DFT results

At the DFT-r2SCAN level, the (001) alpha-TiPt surface (top layer Ti, then Pt) shows a Ti magnetic moment (topmost sites, within atomic spheres) of 0.45 μ_B.
At the DFT-r2SCAN level, Mg2Ag2Au3 (space group C2/m) shows a CIELAB lightness of 90, an a* coordinate in CIELAB color space of 2, a color parameter b* of 10 and a CIELAB chroma C* of 11.
According to DFT-r2SCAN, YIr2P2 (space group P4/nmm) has a DOS at the Fermi level (SOC included) of 0.34 per eV per atom and a cohesive energy Ec including the spin-orbit interaction of 5.81 eV/atom.
According to DFT-PBEsol, the (001) Ag4Si surface (space group P-42_1c) (film thickness 8.6 Å) has a specific surface energy of 1.26 J/m².
At the DFT-r2SCAN level, MoCoSi (space group Pnma) shows a relative change in magnetic moment per unit volumetric strain, (dM/M)/(dV/V) of 3.14 and a K of 248 GPa.
At the DFT-r2SCAN level, rhombohedral barium titanate (space group R3m) shows a Δa/a0 in percent at a ΔV/V0 of 1% of 0.30 and a percent change in lattice parameter c per 1% change in volume of 0.39.
According to DFT-PBEsol, Y10PN (space group P2/m) (biaxially strained by +3% in the (001) plane, cell otherwise fixed) has a lowest zone-center optical phonon frequency (negative if imaginary) of 33.28 cm^-1.
At the DFT-r2SCAN level, Ti5CuSb2 (space group I4/mcm) shows a mean Bader charge on titanium atoms of 0.99 e, a mean Bader charge on copper atoms of -1.44 e and a mean Bader charge on antimony atoms of -1.76 e.
According to r2SCAN+rVV10, SrSnSe2 (space group Pmn2_1) has a ΔHf of -1.39 eV/atom.
At the r2SCAN with HSE06 band edges level, F on O's site in Ca2HfO4 (space group Pbam) (site 4h at 0.14 0.81 0.5) (remark: further charges may be stable) shows a number of singly occupied orbitals in the +1 charge state of 0.00 and a number of singly occupied orbitals in the 0 charge state of 1.
At the DFT-HSE06 level, copper(I) tetracyanoborate (CuBC4N4) (space group P-43m) shows a lowest zone-center optical phonon frequency (negative if imaginary) of 89.95 cm^-1.
At the DFT-r2SCAN level, BaAg2In3 (space group C2/m) shows a closest Ag–In contact distance of 2.78 Å and a closest Ba–Ag contact distance of 3.56 Å.
At the DFT-r2SCAN level, the (110) Pd4SnSb surface (space group Pnma) (remark: perhaps lowered by a distortion) shows a specific surface energy of 0.89 J/m².
According to DFT-r2SCAN, YMgPt4Si2 (space group Amm2) has a mean ε2 over 800–2500 nm (interband only, no Drude term) of 24.
According to DFT-r2SCAN, K2NaTlO3 (space group P21/c) has a closest Tl–O contact distance of 2.10 Å, a closest Na–O contact distance of 2.22 Å and a closest K–O contact distance of 2.66 Å.
At the r2SCAN+rVV10 level, TiS3 monolayer in contact with Ta2Se shows an unrelaxed interfacial cleavage energy of 0.460 J/m², a vertical distance between the monolayer and the surface of 3.052 Å, a WF of the contact of 3.739 eV and a vacuum level with the sheet relative to that without it of 1.241 eV.